Boltzmann equation in r2SCAN+rVV10 run on BaSrLaBiO6 (space group No. 2) finished: wave-like tunneling fraction of the lattice thermal conductivity at room temperature from the Boltzmann transport equation with r2SCAN = 27.02 %, κL,max/κL,min (r2SCAN+vdW, 300 K) = 1.17, lattice thermal conductivity along the least conductive direction at room temperature (dispersion-corrected r2SCAN) = 1.44 W m⁻¹ K⁻¹, average frequency-normalised phonon broadening at room temperature from r2SCAN including dispersion interactions = 4.6 %, BTE-calculated mean phonon thermal conductivity κph at room temperature using the r²SCAN functional = 1.58 W m⁻¹ K⁻¹
Boltzmann equation in r2SCAN run on Mg2HgF6 (space group P-31m) finished: wave-like tunneling fraction of the lattice thermal conductivity at room temperature from the Boltzmann transport equation with r2SCAN = 8.00 %, highest-to-lowest directional ratio of lattice thermal conductivity κl at room temperature obtained by solving the BTE with r2SCAN force constants = 1.28, smallest principal value of the lattice thermal conductivity tensor at room temperature from the Boltzmann transport equation with r²SCAN = 3.80 W m⁻¹ K⁻¹, mean relative phonon linewidth at room temperature (BTE, r2SCAN) = 2.70 %, Tr(κL)/3 (r2SCAN, T = 300 K) = 4.51 W m⁻¹ K⁻¹
Boltzmann equation in r2SCAN+rVV10 run on Zn5Se4S (space group No. 160) finished: wave-like tunneling fraction of the lattice thermal conductivity at room temperature from the Boltzmann transport equation with r2SCAN = 1.00 %, highest-to-lowest directional ratio of lattice thermal conductivity κl at room temperature obtained by solving the BTE with r2SCAN force constants = 1.17, smallest principal value of the lattice thermal conductivity tensor at room temperature from the Boltzmann transport equation with r²SCAN = 13.65 W m⁻¹ K⁻¹, mean relative phonon linewidth at room temperature (BTE, r2SCAN) = 1.40 %, isotropically averaged lattice contribution to the thermal conductivity at room temperature (vdW-corrected r2SCAN) = 15.2 W m⁻¹ K⁻¹
Boltzmann equation in r2SCAN+rVV10 run on CdAlSbS (space group No. 160) finished: wave-like tunneling fraction of the lattice thermal conductivity at room temperature from the Boltzmann transport equation with r2SCAN = 0.59 %, highest-to-lowest directional ratio of lattice thermal conductivity κl at room temperature obtained by solving the BTE with r2SCAN force constants = 1.20, smallest principal value of the lattice thermal conductivity tensor at room temperature from the Boltzmann transport equation with r²SCAN = 8.73 W m⁻¹ K⁻¹, mean relative phonon linewidth at room temperature (BTE, r2SCAN) = 1.13 %, BTE-calculated mean phonon thermal conductivity κph at room temperature using the r²SCAN functional = 9.90 W m⁻¹ K⁻¹
Boltzmann equation in r2SCAN run on mullite-type YMn2O5 finished: wave-like tunneling fraction of the lattice thermal conductivity at room temperature from the Boltzmann transport equation with r2SCAN = 3.57 %, mean relative phonon linewidth at room temperature (BTE, r2SCAN) = 1.09 %
Boltzmann equation in r2SCAN run on cesium gallium phosphide CsGaP (space group No. 71) finished: wave-like tunneling fraction of the lattice thermal conductivity at room temperature from the Boltzmann transport equation with r2SCAN = 3.58 %, mean relative phonon linewidth at room temperature (BTE, r2SCAN) = 3.12 %
Boltzmann equation in r2SCAN run on cesium cadmium sulfide Cs2Cd2S3 (space group No. 12) finished: wave-like tunneling fraction of the lattice thermal conductivity at room temperature from the Boltzmann transport equation with r2SCAN = 20.11 %, highest-to-lowest directional ratio of lattice thermal conductivity κl at room temperature obtained by solving the BTE with r2SCAN force constants = 2.00, smallest principal value of the lattice thermal conductivity tensor at room temperature from the Boltzmann transport equation with r²SCAN = 0.39 W m⁻¹ K⁻¹, mean relative phonon linewidth at room temperature (BTE, r2SCAN) = 7.69 %, Tr(κL)/3 (r2SCAN, T = 300 K) = 0.559 W m⁻¹ K⁻¹
Boltzmann equation in r2SCAN+rVV10 run on magnesium mercury cadmium selenide MgHgCd2Se4 (space group No. 121) finished: wave-like tunneling fraction of the lattice thermal conductivity at room temperature from the Boltzmann transport equation with r2SCAN = 7.70 %, highest-to-lowest directional ratio of lattice thermal conductivity κl at room temperature obtained by solving the BTE with r2SCAN force constants = 1.05, smallest principal value of the lattice thermal conductivity tensor at room temperature from the Boltzmann transport equation with r²SCAN = 1.32 W m⁻¹ K⁻¹, mean relative phonon linewidth at room temperature (BTE, r2SCAN) = 3.64 %, BTE-calculated mean phonon thermal conductivity κph at room temperature using the r²SCAN functional = 1.36 W m⁻¹ K⁻¹
Boltzmann equation in r2SCAN run on CuGa2AsS2 (space group I-4m2) finished: wave-like tunneling fraction of the lattice thermal conductivity at room temperature from the Boltzmann transport equation with r2SCAN = 1.10 %, highest-to-lowest directional ratio of lattice thermal conductivity κl at room temperature obtained by solving the BTE with r2SCAN force constants = 1.54, smallest principal value of the lattice thermal conductivity tensor at room temperature from the Boltzmann transport equation with r²SCAN = 7.45 W m⁻¹ K⁻¹, mean relative phonon linewidth at room temperature (BTE, r2SCAN) = 1.75 %, BTE-calculated mean phonon thermal conductivity κph at room temperature using the r²SCAN functional = 10.11 W m⁻¹ K⁻¹
Boltzmann equation in r2SCAN run on Sr6CdZr(BO3)6 (space group No. 148) finished: wave-like tunneling fraction of the lattice thermal conductivity at room temperature from the Boltzmann transport equation with r2SCAN = 31.90 %, highest-to-lowest directional ratio of lattice thermal conductivity κl at room temperature obtained by solving the BTE with r2SCAN force constants = 1.17, smallest principal value of the lattice thermal conductivity tensor at room temperature from the Boltzmann transport equation with r²SCAN = 1.38 W m⁻¹ K⁻¹, mean relative phonon linewidth at room temperature (BTE, r2SCAN) = 4.11 %, Tr(κL)/3 (r2SCAN, T = 300 K) = 1.46 W m⁻¹ K⁻¹
Boltzmann equation in r2SCAN run on 15R-ZnS (space group No. 160) finished: wave-like tunneling fraction of the lattice thermal conductivity at room temperature from the Boltzmann transport equation with r2SCAN = 1.27 %, highest-to-lowest directional ratio of lattice thermal conductivity κl at room temperature obtained by solving the BTE with r2SCAN force constants = 1.01, smallest principal value of the lattice thermal conductivity tensor at room temperature from the Boltzmann transport equation with r²SCAN = 32.51 W m⁻¹ K⁻¹, mean relative phonon linewidth at room temperature (BTE, r2SCAN) = 1.81 %, BTE-calculated mean phonon thermal conductivity κph at room temperature using the r²SCAN functional = 32.60 W m⁻¹ K⁻¹, average lattice thermal conductivity at room temperature for a grain size of 20 nm (r2SCAN) = 4.1 W m⁻¹ K⁻¹ [observed: ZnS (phase not stated): thermal conductivity 0.27 W/(cm K) (300 K, pulse method)]
Boltzmann equation in r2SCAN run on powellite (CaMoO4) finished: wave-like tunneling fraction of the lattice thermal conductivity at room temperature from the Boltzmann transport equation with r2SCAN = 10.92 %, κph anisotropy (most conductive over least conductive direction) at room temperature in r2SCAN = 1.09, lattice thermal conductivity along the least conductive direction at room temperature (r2SCAN) = 3.29 W m⁻¹ K⁻¹, r2SCAN average phonon linewidth-to-frequency ratio at room temperature = 2.4 %, BTE-calculated mean phonon thermal conductivity κph at room temperature using the r²SCAN functional = 3.48 W m⁻¹ K⁻¹ [observed: thermal conductivity 0.04 W/(cm K), or 4 W/(m K) (scheelite, single crystal)]
Boltzmann equation in r2SCAN run on 14H-SiC (space group No. 156) finished: wave-like tunneling fraction of the lattice thermal conductivity at room temperature from the Boltzmann transport equation with r2SCAN = 0.52 %, mean relative phonon linewidth at room temperature (BTE, r2SCAN) = 0.14 %, Tr(κL)/3 (r2SCAN, T = 300 K) = 339.11 W m⁻¹ K⁻¹ [observed: SiC (4H, P63mc): thermal conductivity 4.9 W/(cm K) (298 K, high purity)]
Boltzmann equation in r2SCAN run on scheelite-type HfGeO4 finished: wave-like tunneling fraction of the lattice thermal conductivity at room temperature from the Boltzmann transport equation with r2SCAN = 2.99 %, highest-to-lowest directional ratio of lattice thermal conductivity κl at room temperature obtained by solving the BTE with r2SCAN force constants = 1.42, smallest principal value of the lattice thermal conductivity tensor at room temperature from the Boltzmann transport equation with r²SCAN = 9.72 W m⁻¹ K⁻¹, mean relative phonon linewidth at room temperature (BTE, r2SCAN) = 1.08 %, BTE-calculated mean phonon thermal conductivity κph at room temperature using the r²SCAN functional = 12.46 W m⁻¹ K⁻¹, average lattice thermal conductivity at room temperature for a grain size of 50 nm (r2SCAN) = 6.3 W m⁻¹ K⁻¹
Boltzmann equation in r2SCAN+rVV10 run on NaCl-type MgSe finished: wave-like tunneling fraction of the lattice thermal conductivity at room temperature from the Boltzmann transport equation with r2SCAN = 0.96 %, highest-to-lowest directional ratio of lattice thermal conductivity κl at room temperature obtained by solving the BTE with r2SCAN force constants = 1.00, smallest principal value of the lattice thermal conductivity tensor at room temperature from the Boltzmann transport equation with r²SCAN = 12.14 W m⁻¹ K⁻¹, mean relative phonon linewidth at room temperature (BTE, r2SCAN) = 2.86 %, BTE-calculated mean phonon thermal conductivity κph at room temperature using the r²SCAN functional = 12.14 W m⁻¹ K⁻¹, average lattice thermal conductivity at room temperature for a grain size of 20 nm (r2SCAN+rVV10) = 3.77 W m⁻¹ K⁻¹
Boltzmann equation in r2SCAN+rVV10 run on rubidium gold sulfide RbAuS3 (space group No. 15) finished: wave-like tunneling fraction of the lattice thermal conductivity at room temperature from the Boltzmann transport equation with r2SCAN = 25.48 %, highest-to-lowest directional ratio of lattice thermal conductivity κl at room temperature obtained by solving the BTE with r2SCAN force constants = 2.91, smallest principal value of the lattice thermal conductivity tensor at room temperature from the Boltzmann transport equation with r²SCAN = 0.34 W m⁻¹ K⁻¹, mean relative phonon linewidth at room temperature (BTE, r2SCAN) = 7.25 %, BTE-calculated mean phonon thermal conductivity κph at room temperature using the r²SCAN functional = 0.57 W m⁻¹ K⁻¹
Boltzmann equation in r2SCAN run on BiAlTeO6 (space group No. 149) finished: wave-like tunneling fraction of the lattice thermal conductivity at room temperature from the Boltzmann transport equation with r2SCAN = 2.92 %, highest-to-lowest directional ratio of lattice thermal conductivity κl at room temperature obtained by solving the BTE with r2SCAN force constants = 1.39, smallest principal value of the lattice thermal conductivity tensor at room temperature from the Boltzmann transport equation with r²SCAN = 5.35 W m⁻¹ K⁻¹, mean relative phonon linewidth at room temperature (BTE, r2SCAN) = 1.20 %, Tr(κL)/3 (r2SCAN, T = 300 K) = 6.73 W m⁻¹ K⁻¹
Boltzmann equation in r2SCAN run on Li2Ti6O13 (space group C2/m) finished: wave-like tunneling fraction of the lattice thermal conductivity at room temperature from the Boltzmann transport equation with r2SCAN = 15.56 %, highest-to-lowest directional ratio of lattice thermal conductivity κl at room temperature obtained by solving the BTE with r2SCAN force constants = 1.90, smallest principal value of the lattice thermal conductivity tensor at room temperature from the Boltzmann transport equation with r²SCAN = 3.32 W m⁻¹ K⁻¹, r2SCAN average phonon linewidth-to-frequency ratio at room temperature = 3.5 %, Tr(κL)/3 (r2SCAN, T = 300 K) = 5.13 W m⁻¹ K⁻¹
Boltzmann equation in r2SCAN run on MgHgSi2P4 (space group No. 82) finished: wave-like tunneling fraction of the lattice thermal conductivity at room temperature from the Boltzmann transport equation with r2SCAN = 1.66 %, highest-to-lowest directional ratio of lattice thermal conductivity κl at room temperature obtained by solving the BTE with r2SCAN force constants = 1.10, smallest principal value of the lattice thermal conductivity tensor at room temperature from the Boltzmann transport equation with r²SCAN = 6.70 W m⁻¹ K⁻¹, mean relative phonon linewidth at room temperature (BTE, r2SCAN) = 1.17 %, Tr(κL)/3 (r2SCAN, T = 300 K) = 7.16 W m⁻¹ K⁻¹
Boltzmann equation in r2SCAN run on stannite-type CuZn2GaS4 finished: wave-like tunneling fraction of the lattice thermal conductivity at room temperature from the Boltzmann transport equation with r2SCAN = 1.43 %, highest-to-lowest directional ratio of lattice thermal conductivity κl at room temperature obtained by solving the BTE with r2SCAN force constants = 1.05, smallest principal value of the lattice thermal conductivity tensor at room temperature from the Boltzmann transport equation with r²SCAN = 15.76 W m⁻¹ K⁻¹, mean relative phonon linewidth at room temperature (BTE, r2SCAN) = 2.29 %, Tr(κL)/3 (r2SCAN, T = 300 K) = 16.0 W m⁻¹ K⁻¹